Computed values

Crystal	Method	Adsorption energy of intact N2 (RPBE) [eV]
ThCr2Si2-type SmCo2P2 (001) surface	RPBE	-0.57